According to vdW-DF3-opt1, YAgS2 in P3m1 (remark: doubtful: it includes the strain energy of another functional's geometry) has a formation energy per atom of -1.47 eV atom⁻¹.

According to r2SCAN+rVV10, P21/c MoO2(010) on Fm-3m K2Te(111) (remark: this method failed a lab check: work of separation) has a work of separation (WoS) of 0.640 J/m2.

According to r2SCAN+U, barium chromium tungsten oxide (BaCrWO6) in C2 has a NV (300 K) of 5.6e+20 cm⁻³, a spacing between the uppermost valence band and the next one of like spin of 0.20 eV and an energy spacing ΔE between the α- and β-spin valence-band tops of 0.78 eV.

At the DFT (r2SCAN) level, Na3Sc2SbS6 in C2/m shows an energy above the convex hull of 21 meV per atom, a cohesive energy per atom of 4.22 eV atom⁻¹, a mass per unit volume of 3.12 g/cm^3 and a formation energy per atom including spin-orbit coupling of -1.591 eV atom⁻¹.

According to hybrid DFT (HSE06), the Li_Sr defect in Ruddlesden-Popper Sr2HfO4 (remark: The perfect crystal gains by a distortion that a defect or a carrier set off in another calculation, so it is probably unstable at 0 K, and these numbers are for the undistorted form) has a (+/−) CTL above the VBM of 0.99 eV and a (+/−) CTL below the CBM of 4.28 eV.

At the DFT (r2SCAN) level, La6Ge2C in P21/c shows a density of states at the Fermi level of 0.50 per eV per atom.

At the DFT (r2SCAN) level, intermetallic HfNi4Pt in F-43m shows a volume magnetization μ0M of 0.20 T and a Fermi-level spin polarization of -44 %.

At the SevenNet-0 (machine-learned potential) level, cesium rubidium magnesium hydride (Cs2RbMg3H9) in R-3m (-1% [11-20] uniaxial strain) (remark: without LO-TO splitting) shows a highest phonon wavenumber at q = 0 (without LO–TO splitting) of 1082 cm-1.

According to r2SCAN+rVV10, Cs3KTe2 in P-4m2 has an atomic volume of 55.0 A^3/atom.

According to r2SCAN+rVV10 shifted to the HSE06 gap, cesium silver scandium iodide (Cs2AgScI6) in Fm-3m has a n(0) of 2.11, an electronic contribution to the dielectric constant of 4.44, a refractive index n (λ = 589 nm) of 2.24, a constringence of 9.7, an energy at which direct absorption first reaches 1 per micrometre of 3.19 eV and a calculated optical absorption onset relative to Eg of 0.06 eV.

At the r2SCAN+DMFT at 600 K level, Mo2O3 in P21/m shows a magnetic-ion share of the DMFT DOS at the gap edge where that share is smaller (0 if gapless or if a wide band sets the gap) of 0.00 %.

At the r2SCAN+SOC level, 1T-platinum diselenide in P-3m1 (remark: The undoped crystal's own electrons and holes change the coefficient by 10 μV/K or more up to 10²⁰ per cm³ at 300 K, up to 10²⁰ at 600 K and up to 10²¹ at 900 K, and the second set's often at heavier doping and lower temperature too. Those values, of which some even have their sign reversed, hang on the overlap, and on giving electrons and holes the same relaxation time. r2SCAN can close a real gap. HSE06 gives these bands no gap) shows a Seebeck coefficient at zero doping and T = 300 K of -56 μV/K, a Seebeck coefficient at zero doping and T = 600 K of -83 μV/K and a Seebeck coefficient at zero doping and T = 900 K of -81 μV/K.